Calculated properties

| Formula | Space group | Theory | Remark | Result |
|---|---|---|---|---|
| antifluorite K2Te | - | GGA-PBE | - | cell volume 556.7 Å³; number of atoms in the cell 12 |
| Bi4Te | P-3m1 | r2SCAN+rVV10 | - | unit cell volume (Z = 3) 520.3 Å³ |
| Heusler SnHfCo2 | Fm-3m, #225 | r2SCAN meta-GGA | - | cell volume 240.8 Å³; number of atoms in the cell 16 |
| KBrI6 | C2/m, #12 | SevenNet-l3i5+D3(BJ) (machine-learned potential) | - | volume of the conventional unit cell 710.6 Å³; number of atoms in the cell 16 |
| AuKI2 | I4/mcm, #140 | r2SCAN+rVV10 | - | unit cell volume 605.6 Å³; number of formula units Z 4 |
| Ti3HfO8 | P3m1, #156 | GGA-PBEsol | - | volume of the conventional unit cell 308.0 Å³; number of atoms in the cell 12 |
| VLi3O4 | I-42m, #121 | r2SCAN meta-GGA | - | unit cell volume (Z = 2) 168.0 Å³ |
| Pb2InV11Mg15 | Cm, #8 | GGA-PBE | - | unit cell volume (Z = 2) 1117 Å³; volume per atom 19.26 Å³ |
| HfHgF6 | R-3, #148 | SCAN+rVV10 | doubtful: it relaxed to a cell whose proportions differ from the given one's by over 8% | unit-cell volume (hexagonal axes, 24 atoms) 358.1 Å³; volume per atom 14.92 Å³ |
| RbPuWO6 | Imma | r2SCAN meta-GGA | - | cell volume 609.1 Å³; number of atoms in the cell 36 |
| body-centered cubic Rb | - | PET-OMAD-S (machine-learned potential) | - | unit cell volume 169.0 Å³; number of atoms in the cell 2 |
| Hf2CCd | R3m, #160 | MACE-MPA-0 (machine-learned potential) | - | unit cell volume (hexagonal axes, Z = 3) 212.3 Å³; volume per atom 17.70 Å³ |
| hexagonal WC | P-6m2, #187 | r2SCAN meta-GGA | - | unit-cell volume 20.77 Å³; number of atoms in the cell 2 |
| CeBaNaAsO6 | F-43m, #216 | GGA-PBEsol | - | unit cell volume (Z = 4) 537.5 Å³ |
| V2KO4 | Immm, #71 | r2SCAN+U | - | volume of the unit cell (Z = 2) 170.7 Å³ |
| HfSnO4 | Cmmm | rev-vdW-DF2 | - | volume of the unit cell 151.1 Å³; number of formula units Z 2 |